Task: estimate the RPA@r2SCAN result for K4SeTe (R-3m).
Answer: heat of formation -1.25 eV/atom

Task: estimate the r2SCAN+D3(BJ) result for In2PSb (Cm).
Answer: heat of formation -0.25 eV/atom

Q: What does r2SCAN+rVV10 give for TaMoS4 (tantalum molybdenum sulfide) (Cm)?
A: The band gap pressure coefficient is -21.6 meV/GPa, the calculated hydrostatic deformation potential of the gap (dE_g/dlnV) is 0.87 eV, the calculated direct band gap deformation potential ∂Eg,dir/∂ln V is 0.71 eV, the d ln μ/d ln V of the magnetic moment μ is 2.04 and the bulk modulus B is 40.2 GPa.

Q: What does r2SCAN give for amorphous W50Si11N39 (at.%) (remark: a learned potential made the glass; this method failed its lab check)?
A: The overall thermal conductivity λ at 300 K is 2.78 W m⁻¹ K⁻¹, the electron thermal conductivity at 300 K is 2.32 W m⁻¹ K⁻¹ and the lattice thermal conductivity at 300 K is 0.45 W m⁻¹ K⁻¹.

Task: estimate the r2SCAN result for TaVMn2Ir2Al2 (P-4m2).
Answer: ηQ(Ta) 0.00, principal component of the electric field gradient at the vanadium site 0.08 ×10²¹ V/m² and ηQ(V) 0.00

Q: What does r2SCAN+D3(BJ) give for ZrS2 (P63mc) (+1% uniaxial strain along [11-20])?
A: The atomic volume is 23.1 Å³ per atom.

Q: What does rVV10 give for MgTl2Se4 (magnesium thallium selenide) (R-3m) (constrained to the MgIn2Se4 lattice)?
A: The lowest zone-centre optic mode frequency (negative when imaginary) is 19.06 1/cm.

Q: What does HSE06 give for the (011) surface of Ag2NiGaF7 (silver nickel gallium fluoride) (Imma) (F-terminated, with 2 F, Ni2Ga (out of AgNi2Ga) and 2 F beneath, from the bulk band edges)?
A: The CBM depth below vacuum is 4.10 eV.